D023 titanium trialuminide (I4/mmm) was studied in r²SCAN, where its field gradient Vzz (Ti) equals -1.02 ×10²¹ V/m², its field gradient's asymmetry (Ti) equals 0.00, its quadrupole coupling size (Ti) equals 6.09 MHz and its highest NQR line (Ti) equals 1.30 MHz.